First-principles data

Within RPBE, a (0 0 1)-oriented surface of Zr4ScN5 (I4/m, No. 87) (remark: on (001), O next to Zr, H to N) is found to have a RPBE dissociative adsorption energy of H2O (adjacent fragments) of -0.50 eV.